Calculated properties

According to GW (G0W0@r²SCAN), monoclinic manganese thiochromite (space group C2/m, No. 12) has a calculated Eg^dir of 1.75 eV, a calculated SOC-corrected band gap of 1.68 eV, a QP renormalization factor Z_VBM of 0.75 and a quasi-particle pole strength at the conduction band bottom of 0.69.

At the r²SCAN + spin-orbit coupling level, orthorhombic Ba2Si2Te5 (space group Pna2_1, No. 33) shows an electronic band gap at the r2SCAN+SOC level of 1.54 eV.

At the r²SCAN with HSE06 band edges level, cobalt replacing germanium in tetragonal BeGeP2 (space group I-42d, No. 122) shows a PL FWHM (300 K, electron capture, initial charge 0) of 0.27 eV.

According to r²SCAN, orthorhombic AuGeS (space group Pmn2_1, No. 31) has an avg. Bader charge (Au) of -0.17 e, an avg. Bader charge (Ge) of 0.82 e and an avg. Bader charge (S) of -0.65 e.

At the r²SCAN+U+rVV10 level, rhombohedral Na2HgMnBr6 (space group R3, No. 146) shows a VB1–VB2 splitting in the spin channel of the VBM of 0.18 eV.

At the HSE06 + spin-orbit coupling level, hole transport in tetragonal ordered Mg0.25Hg0.5Cd0.25Se (space group I-42m, No. 121) shows a maximum PF/τ at 600 K with a Seebeck coefficient of at least 100 μV/K in magnitude of 24 ×10¹⁰ W/(m K² s).

According to r²SCAN+rVV10, rhombohedral U2SbTe (space group R-3m, No. 166) has a calculated band gap of 0.00 eV.

At the r²SCAN level, monoclinic CaVO3F (space group C2/m, No. 12) shows an enthalpy of formation of -3.12 eV/atom.